First-principles data

ordered AgTe0.5S1.5 (No. 9) | r2SCAN+rVV10 | highest AO figure of merit for longitudinal acoustic waves 1700.03 10⁻¹⁵ s³/kg | maximum Brillouin figure of merit n⁷p²/(ρv) 25437.1 10⁻⁹ m² s/kg | pressure coefficient of the mean refractive index 179.32 10⁻³ per GPa | maximum stress-optic constant C 95.3 per TPa
chalcopyrite ZnSiAs2 | r2SCAN+rVV10 | highest AO figure of merit for longitudinal acoustic waves 42.93 10⁻¹⁵ s³/kg | maximum Brillouin figure of merit n⁷p²/(ρv) 179.7 10⁻⁹ m² s/kg | pressure coefficient of the mean refractive index -12.55 10⁻³ per GPa | maximum stress-optic constant C 29.9 per TPa